Simulation summary

* Zr6RuRh (I4/mmm, #139): PET-MAD-S 1.6 (machine-learned potential) (remark: without LO-TO splitting) highest zone-center phonon 198 cm⁻¹
* 1T-platinum(IV) selenide (P-3m1, #164), +0.75% isotropic strain within the (0001) plane: DFT (LDA) (remark: without LO-TO splitting) highest zone-center phonon 219 cm⁻¹
* ordered Ge2.5Si1.5C3 (Cm, #8): DFT-r2SCAN (remark: without LO-TO splitting) highest zone-center phonon 896 cm⁻¹
* AlCu (P6/mmm, #191), uniaxial strain ε = +1.2% along [1-100]: HSEsol (remark: doubtful: differences from other cells or methods may come from unequal k-meshes, smearings or other settings; without LO-TO splitting) highest zone-center phonon 355 cm⁻¹
* ordered Ta0.5Nb0.5W5 (P-1, #2): DFT-r2SCAN (remark: without LO-TO splitting) highest zone-center phonon 256 cm⁻¹
* Ca2Pt5AuAl4 (Cmmm, #65), uniaxial strain ε = +0.75% along [001]: CHGNet 0.3.0 (machine-learned potential) (remark: without LO-TO splitting) highest zone-center phonon 314 cm⁻¹
* Sr2EuAl (P4mm, #99): DFT-PBEsol (remark: without LO-TO splitting) highest zone-center phonon 193 cm⁻¹
* molybdenum diphosphide (Cmc21, #36), uniaxial strain ε = -1% along [100]: PET-OMat-S (machine-learned potential) (remark: without LO-TO splitting) highest zone-center phonon 500 cm⁻¹
* Hf2ZrSe4Te2 (P3m1, #156), under 2 GPa pressure: r2SCAN+rVV10 (remark: without LO-TO splitting) highest zone-center phonon 258 cm⁻¹
* YAg2ScSe4 (P2/m, #10): DFT-r2SCAN (remark: has imaginary modes; without LO-TO splitting) highest zone-center phonon 232 cm⁻¹
* SrLaAg2Pb2 (P-3m1, #164): DFT-HSE06 (remark: without LO-TO splitting) highest zone-center phonon 133 cm⁻¹
* TiNbVO6 (C2/m): DFT-r2SCAN (remark: without LO-TO splitting) highest zone-center phonon 871 cm⁻¹